Computed values

| Compound | Space group | Theory | Remark | Result |
|---|---|---|---|---|
| NaCrAsO | Pmma | DFT (r2SCAN) | - | unit-cell volume 135.7 Å³; number of atoms in the cell 8 |
| Sr2LaO3 | P63/mmc | DFT (r2SCAN) | - | conventional cell volume (Z = 2) 207.6 Å³ |
| Ga5AlAs6 | P3m1 | DFT (PBEsol) | - | volume of the conventional unit cell (Z = 1) 276.1 Å³ |
| LuInO3 | R-3 | DFT (r2SCAN) | - | cell volume V (hexagonal axes, 30 atoms) 395.7 Å³ |
| ZrTiSi2 | Pmc2_1 | DFT (r2SCAN) | - | cell volume V 130.6 Å³; number of formula units Z 2 |
| CuAs11S12Br12 | P1 | HSE06+D3 | - | unit cell volume (36 atoms) 874.4 Å³ |
| BaSrCd2Zn2 | P-3m1 | DFT (LDA) | - | volume of the unit cell 160.0 Å³; number of formula units Z 1 |
| Zr3CuAu5 | I4mm | DFT (r2SCAN) | - | unit cell volume (Z = 2) 328.7 Å³; volume per atom 18.26 Å³ |
| LiIrSe2 | P-3m1 | r2SCAN+rVV10 | - | unit cell volume 71.28 Å³; number of formula units Z 1; volume per atom 17.82 Å³ |
| LiScNbS4 | P2/m | SevenNet-l3i5 (machine-learned potential) | - | volume of the unit cell 136.8 Å³; number of formula units Z 1 |
| Y3AsSb2 | Fmmm | DFT (LDA) | - | unit-cell volume 628.5 Å³; number of atoms in the cell 24 |
| NaBrF2 | R-3m | PET-MAD-S 1.6 (machine-learned potential) | - | unit cell volume (hexagonal axes, Z = 3) 219.0 Å³ |
| ZnAgCu | P3m1 | DFT (PBEsol) | - | unit cell volume 42.13 Å³; number of formula units Z 1 |
| Sc3InN4 | Pmmm | SCAN+rVV10 | - | unit-cell volume 93.27 Å³; number of formula units Z 1; volume per atom 11.66 Å³ |
| carobbiite (potassium fluoride) | - | optB88-vdW | - | unit-cell volume (8 atoms) 150.8 Å³ |
| cubic zirconium(III) nitride | - | PET-OMAD-S (machine-learned potential) | - | cell volume V (Z = 4) 94.22 Å³ |
| LiGaO2 (lithium metagallate) | P6_3/mmc | DFT (PBEsol) | - | volume of the unit cell 86.59 Å³; number of formula units Z 2 |
| MnFeCo3Ni3 | P-4m2 | SevenNet-0 (machine-learned potential) | - | unit cell volume 87.63 Å³; number of formula units Z 1 |
| CaAlSiN3 (calcium aluminum silicon nitride) | Cc | HSEsol | - | unit cell volume (Z = 4) 275.8 Å³; volume per atom 11.49 Å³ |
| Mn3Fe9NiPt2 | Cm | DFT (r2SCAN) | doubtful | cell volume V 390.2 Å³; number of atoms in the cell 30 |
| AgGa2AsSe2 | I-4m2 | DFT (r2SCAN) | - | conventional cell volume 290.7 Å³; number of formula units Z 2 |
| Ca3TeO6 | P21/c | DFT (r2SCAN) | - | volume of the conventional unit cell 259.6 Å³; number of atoms in the cell 20 |
| Fe5Se4 | I4/m | DFT (r2SCAN) | - | cell volume (18 atoms) 306.7 Å³; volume per atom 17.04 Å³ |
| NbTaSi2 | Pmmm | LAK | - | unit cell volume 63.92 Å³; number of atoms in the cell 4 |
| In2GaP3 | Imm2 | DFT (PBE) | - | unit cell volume (Z = 2) 296.2 Å³ |
| LaB12 | Fm-3m | PBE+D3 | - | unit cell volume 439.1 Å³; number of atoms in the cell 52 |
| InP3O9 (indium metaphosphate) | P-1 | hybrid DFT (HSE06) | - | unit-cell volume 405.1 Å³; number of atoms in the cell 26 |
| alpha-beryllium monoxide | - | PET-OMAD-S+D3(BJ) (machine-learned potential) | - | unit cell volume 27.03 Å³; number of formula units Z 2 |
| CaYPtGe | Amm2 | DFT (r2SCAN) | - | unit cell volume (8 atoms) 185.8 Å³ |
| PdAu2Zn | I4/mmm | DFT (r2SCAN) | - | volume of the conventional unit cell (Z = 4) 255.4 Å³; volume per atom 15.96 Å³ |
| Hf4CoNi3Si4 | Pmm2 | DFT (r2SCAN) | - | unit cell volume 194.6 Å³; number of formula units Z 1 |
| Ti2NbN3 | Immm | DFT (PBEsol) | - | cell volume V 116.6 Å³; number of atoms in the cell 12 |